Simulation summary

| Compound | Symmetry | System | Method | Density of states within about 0.4 eV of the Fermi energy [states/eV per atom] |
|---|---|---|---|---|
| TaVGe | No. 129 | neutral Ge(V), 24-atom supercell | BEEF-vdW | 0.576 |